Computed values

Formula & Symmetry & Method & Formation energy [eV per atom] \\
\hline
K$_3$Ca$_2$SbO$_6$ & C2/m & r2SCAN & -2.26 \\
La2MgNi3Ga4 & P-4m2 & r2SCAN & -0.51 \\
GdIrZn4 & F-43m & r2SCAN & -0.44 \\
SrZn2InGa & Imm2 & PBEsol & -0.33 \\
AgZrF$_6$ & P$\bar{1}$ & r2SCAN & -2.96 \\
Zr$_2$TiNb & P4/mmm & r2SCAN & 0.10 \\
Ca3CuAu3 & C2/m & r2SCAN & -0.69 \\
Y$_3$MgAl$_2$ & P4/mmm & r2SCAN & -0.34 \\